Within PBEsol, ordered HfSi1.5Ge0.5 (space group Amm2, orthorhombic) is found to have a DOS near E_F (about ±0.2 eV) of 0.246 states/eV per atom.
FeZrH (space group Pmma, orthorhombic) was studied in HISS, where its DOS near E_F (about ±0.2 eV) equals 0.188 states/eV per atom, its spin polarisation near the Fermi level equals 60.32 % and its largest atomic spin magnetic moment equals 1.888 Bohr magnetons.
Pt2S2SeTe (space group Pm, monoclinic) (shear strain of +0.75% between the [010] and [100] directions) was studied in optB88-vdW, where its DOS near E_F (about ±0.2 eV) equals 0.191 states/eV per atom, its E(ε) − E(0) equals 0.102 meV atom⁻¹ and its stress in shear equals 0.202 GPa.
Ru2SrGeAs (space group I4mm, tetragonal) (+1% (001) biaxial strain) was studied in HSE06, where its DOS near E_F (about ±0.2 eV) equals 0.362 states/eV per atom, its E(ε) − E(0) equals 2.924 meV atom⁻¹ and its average in-plane normal stress (+ tensile, − compressive) equals 2.537 GPa.